Q: What does r²SCAN+U+rVV10 give for CsNaMnCl4 (P2_1/m, #11)?
A: The 5p orbital population per Cs atom (occupied states) is 6.0, the occupied Cs 5p band center relative to the valence band maximum is -6.72 eV, the 3d orbital population per Mn atom (occupied states) is 5.2, the occupied Mn 3d band center relative to the valence band maximum is -2.45 eV, the 3p orbital population per Cl atom (occupied states) is 5.7 and the occupied Cl 3p band center relative to the valence band maximum is -1.89 eV.

Task: estimate the DFT-r2SCAN result for Ga2SeS2 (Cc, #9).
Answer: 4s orbital population per Ga atom (occupied states) 1.0, occupied Ga 4s band center relative to the valence band maximum -7.48 eV, 4p orbital population per Ga atom (occupied states) 1.7, 4p orbital population per Se atom (occupied states) 4.4, occupied Se 4p band center relative to the valence band maximum -2.78 eV and 3p orbital population per S atom (occupied states) 4.6

Task: estimate the DFT-r2SCAN result for TlGaF4 (C2/c, #15).
Answer: 6s orbital population per Tl atom (occupied states) 1.8, occupied Tl 6s band center relative to the valence band maximum -1.54 eV, 6p orbital population per Tl atom (occupied states) 0.4, occupied Tl 6p band center relative to the valence band maximum -2.85 eV, 4s orbital population per Ga atom (occupied states) 0.4 and occupied Ga 4s band center relative to the valence band maximum -6.42 eV

Q: What does r²SCAN+rVV10 give for Ca2Ge2Bi (Cmmm)?
A: The 4s orbital population per Ge atom (occupied states) is 1.5, the E_F-referenced center of mass of the occupied Ge 4s partial DOS is -8.81 eV, the 4p orbital population per Ge atom (occupied states) is 3.3, the E_F-referenced center of mass of the occupied Ge 4p partial DOS is -3.07 eV, the 6s orbital population per Bi atom (occupied states) is 1.9 and the E_F-referenced center of mass of the occupied Bi 6s partial DOS is -10.96 eV.

Task: estimate the DFT-r2SCAN result for Zr6RuAl2 (P-62m, #189).
Answer: 4d orbital population per Zr atom (occupied states) 3.0, E_F-referenced center of mass of the occupied Zr 4d partial DOS -1.56 eV, 4d orbital population per Ru atom (occupied states) 7.4, E_F-referenced center of mass of the occupied Ru 4d partial DOS -2.73 eV, 3p orbital population per Al atom (occupied states) 2.4 and E_F-referenced center of mass of the occupied Al 3p partial DOS -1.98 eV

Task: estimate the r²SCAN+U+rVV10 result for CuPuBr5 (C2/c, #15).
Answer: 3d orbital population per Cu atom (occupied states) 9.8, occupied Cu 3d band center relative to the valence band maximum -1.51 eV, 6d orbital population per Pu atom (occupied states) 2.2, 5f orbital population per Pu atom (occupied states) 5.0, occupied Pu 5f band center relative to the valence band maximum -1.51 eV and 4p orbital population per Br atom (occupied states) 5.3

Task: estimate the DFT-r2SCAN result for Rh3IrPt4 (C2/m).
Answer: 4d orbital population per Rh atom (occupied states) 8.2, E_F-referenced center of mass of the occupied Rh 4d partial DOS -2.84 eV, 5d orbital population per Ir atom (occupied states) 7.8, E_F-referenced center of mass of the occupied Ir 5d partial DOS -3.42 eV, 5d orbital population per Pt atom (occupied states) 8.9 and E_F-referenced center of mass of the occupied Pt 5d partial DOS -3.90 eV

Task: estimate the DFT-r2SCAN result for LuPt2Si2 (P4/nmm).
Answer: 3p orbital population per Si atom (occupied states) 2.9 and E_F-referenced center of mass of the occupied Si 3p partial DOS -4.62 eV

Task: estimate the DFT-r2SCAN result for MgScZr2N4 (Imma, #74).
Answer: 3d orbital population per Sc atom (occupied states) 1.5, E_F-referenced center of mass of the occupied Sc 3d partial DOS -4.01 eV, 4d orbital population per Zr atom (occupied states) 2.2, E_F-referenced center of mass of the occupied Zr 4d partial DOS -4.65 eV, 2p orbital population per N atom (occupied states) 4.3 and E_F-referenced center of mass of the occupied N 2p partial DOS -4.40 eV

Q: What does r²SCAN+U give for Na3SmMn3O3(AsO4)3 (P63/m)?
A: The 4p orbital population per As atom (occupied states) is 1.2, the occupied As 4p band center relative to the valence band maximum is -6.06 eV, the 2p orbital population per O atom (occupied states) is 5.0 and the occupied O 2p band center relative to the valence band maximum is -3.66 eV.

Task: estimate the r²SCAN+rVV10 result for C10H8Cl2N2O3S2Sb2 (P-1, #2).
Answer: 3p orbital population per S atom (occupied states) 4.2, occupied S 3p band center relative to the valence band maximum -2.45 eV, 3p orbital population per Cl atom (occupied states) 5.5 and occupied Cl 3p band center relative to the valence band maximum -1.81 eV

Task: estimate the DFT-r2SCAN result for BaRhAl4 (Pmma, #51).
Answer: 5p orbital population per Ba atom (occupied states) 5.9, E_F-referenced center of mass of the occupied Ba 5p partial DOS -13.54 eV, 4d orbital population per Rh atom (occupied states) 8.5, E_F-referenced center of mass of the occupied Rh 4d partial DOS -3.18 eV, 3p orbital population per Al atom (occupied states) 2.3 and E_F-referenced center of mass of the occupied Al 3p partial DOS -3.04 eV